Simulation summary

optB86b-vdW predicts that Ga<sub>2</sub>Sb (P6<sub>3</sub>/mmc) (under uniaxial strain of -1.2% in the [0001] direction) (remark: doubtful) has an electronic density of states near the Fermi level (within about 0.2 eV) of 0.430 states/eV per atom. r2SCAN predicts that CsPN<sub>2</sub> (Cmce) (temperature: 300) has a lattice thermal conductivity along the most conductive direction at 300 K (BTE, r2SCAN) of 8.52 W m⁻¹ K⁻¹, a mean κ<sub>lat</sub> at 300 K with no phonon–isotope scattering (r2SCAN phonon BTE) of 5.38 W m⁻¹ K⁻¹, a Γ<sub>4ph</sub>/Γ<sub>total</sub> of heat-carrying phonons at 300 K (r2SCAN, BTE) of 6.7 %, a phonon mean free path at 50% cumulative lattice thermal conductivity at 300 K (BTE, r2SCAN) of 7.1 nm, a κ<sub>L</sub> along a at 300 K (BTE, r2SCAN) of 8.52 W m⁻¹ K⁻¹ and a lattice contribution to the thermal conductivity along b at 300 K (Boltzmann transport, r2SCAN meta-GGA) of 0.64 W m⁻¹ K⁻¹.